{"compound": "C12H6Li2O4", "space_group": "P21/c", "method": "HSE06", "electronic dielectric constant": 3.09, "n": 1.76, "n_max − n_min": 0.435, "electronic zero-frequency reflectivity R(0)": 0.076, "electronic polarisability [Å³ per formula unit]": 21.9}
{"compound": "FeOCl-type ZrNI", "method": "HSE06", "electronic dielectric constant": 5.60, "n": 2.37, "n_max − n_min": 0.434, "electronic zero-frequency reflectivity R(0)": 0.165, "electronic polarisability [Å³ per formula unit]": 10.5}